Compound & Space group & Theory & Spectral extent of optical hyperbolicity [eV] & Average interband ε₂ between 800 and 2500 nm \\
\hline
Ni9Ge4B2 & I-42m & r²SCAN & 0.00 & 37 \\
AuGa$_{10}$La$_2$ & I4/mmm, #139 & r²SCAN & 0.00 & 44 \\
Au$_2$SrZn$_2$ & I4/mmm, #139 & r²SCAN & 0.00 & 29 \\
Ag$_2$Mg$_8$Sn & C2/m, #12 & r²SCAN & 0.00 & 62 \\
Ni4AuGa3 & P4/mmm & r²SCAN & 0.00 & 33 \\
CeNi$_4$Si & Cmmm, #65 & r²SCAN & 0.00 & 51 \\
InPt$_2$Sn$_2$ & P6$_3$/mmc, #194 & r²SCAN & 0.00 & 33 \\
Ga$_{12}$Mg$_6$Nb & R$\bar{3}$, #148 & r²SCAN & 0.00 & 96 \\
CrO$_2$Sn & R$\bar{3}$m, #166 & r2SCAN+U & 2.61 & 1.6 \\
Sr2CuAl & R3m & r2SCAN+rVV10 & 0.00 & 32 \\
Ca$_3$Ga$_8$Pt$_3$ & C2/m, #12 & r²SCAN & 0.00 & 47 \\
BaBiIn$_3$ & I4mm, #107 & r2SCAN+rVV10 & 0.00 & 37 \\
CaMg2Cu3 & P63/mmc & r²SCAN & 0.00 & 47 \\
Be$_5$Rh$_3$ & Cmmm, #65 & r²SCAN & 0.00 & 28 \\
GaLa$_2$Si$_3$ & Imm2, #44 & r²SCAN & 0.00 & 30 \\
Ag$_2$Sc$_2$Zn$_{15}$ & R$\bar{3}$m, #166 & r²SCAN & 0.00 & 46 \\
Ag$_4$LaMgZn$_2$ & R$\bar{3}$m, #166 & r²SCAN & 0.00 & 48 \\
AgCa$_2$In$_8$ & P4/mmm, #123 & r²SCAN & 0.00 & 61 \\
BaPd2Zn2 & Fddd & r²SCAN & 0.00 & 26 \\
Fe$_3$Ni$_2$ & P4/mmm, #123 & r²SCAN & 0.00 & 17 \\
Rh4PtZn5 & P4/mmm & r²SCAN & 0.00 & 21 \\
Ca3In12Sn & P4/mmm & r²SCAN & 0.00 & 87 \\
SSe$_2$Zr$_2$ & C2/c, #15 & r²SCAN & 0.29 & 17 \\
Ag$_6$CaZn$_6$ & Immm, #71 & r²SCAN & 0.00 & 56 \\